Computed values

We ran vdW-DF-cx on Li₂O in Fm3̄m and found that its conventional cell volume (Z = 4) is 103.8 Å³.
When AlFe₆Ge in P4/mmm is calculated with DFT-HSE06, the volume of the unit cell (Z = 1) is 103.3 Å³ and the volume per atom is 12.91 Å³.